With DFT-r2SCAN, we obtain for La13Ga2 [P-1] a formation enthalpy of -0.16 eV atom⁻¹.

With DFT-r2SCAN, we obtain for K2Zn3SiAs4 [Ibam] a formation enthalpy of -0.47 eV atom⁻¹.